crystal, space group, theory, V/N [Å^3/atom]
CsRbInSb₂, Pnma, r²SCAN+rVV10, 43